Q: What does r2SCAN give for ZrVGa<sub>2</sub> (Pnma)?
A: The magnetic moment is 0.00 μB/formula unit.

Q: What does r2SCAN+rVV10 give for (H<sub>3</sub>O)<sub>2</sub>(N<sub>2</sub>O<sub>4</sub>)(NO<sub>3</sub>)<sub>2</sub> (P-1)?
A: The magnetic moment is 0.00 μB/formula unit.